Simulation summary

With r2SCAN, we obtain for Mg₄Ga₂N (space group I4₁/amd) an ω_p of 3.85 eV, a Fermi-surface rms average of v_F of 9.32 ×10⁵ m/s, a ρλ of 31.6 ×10⁻¹⁶ Ω m², a lowest free-carrier plasma energy of 2.12 eV, a max. plasma freq. of 4.47 eV and a resistivity × MFP along the best axis of 23.7 ×10⁻¹⁶ Ω m².
With r2SCAN, we obtain for Ba₂Ca₂Ni₃C₅ (space group C2/m) an elastic modulus c11 of 111 GPa, an elastic modulus c12 of 36.5 GPa, an elastic modulus c13 of 84.4 GPa, an elastic modulus c22 of 130 GPa, an elastic modulus c23 of 35.4 GPa and an elastic modulus c33 of 96.9 GPa.
With r2SCAN, we obtain for Y₃Mg₃Ir₂Pt (space group P6̄2m) a DOS at the Fermi level of 0.59 per eV per atom.
With r2SCAN+U, we obtain for Rb₂NiO₂ (space group I4/mmm) a net magnetic moment μ of 0.0 μ_B/atom.
Calculations on the (10-10) surface of HoCuPb (space group P63mc) (ending in CuPb over 2 Ho) with r2SCAN yield a mean tensile surface stress (τ_11 + τ_22)/2 of 1.0 N/m.
Calculations on dizirconium silicide (space group I4/mmm) with r2SCAN yield an interband contribution to ε_2 at 0.5 eV of 55, an interband contribution to ε_2 at 0.75 eV of 43, an interband contribution to ε_2 at 1 eV of 30, an interband contribution to ε_2 at 1.25 eV of 24, an interband contribution to ε_2 at 1.5 eV of 27 and an interband contribution to ε_2 at 2 eV of 23.
Calculations on a (112̄0)-oriented LiLuSTe surface (space group P3m1) (8.2 Å slab) with HSE06 yield a theoretical lowest direct band-gap energy E_dir of 3.196 eV.
With r2SCAN + SOC, we obtain for electrons in stannite CuZn2InS4 (space group I-42m) a Seebeck coefficient S at room temperature and doping concentration 1e+18 cm⁻³ of -267 uV/K, a Seebeck coefficient S at room temperature and doping concentration 1e+19 cm⁻³ of -104 uV/K and a Seebeck coefficient S at room temperature and doping concentration 1e+20 cm⁻³ of -29 uV/K.